According to r²SCAN, monoclinic GeNbTe<sub>6</sub> (space group Pm) (remark: the crystal is unstable) has an energy liberated by reaction with solid Al of 4.05 eV per Al atom.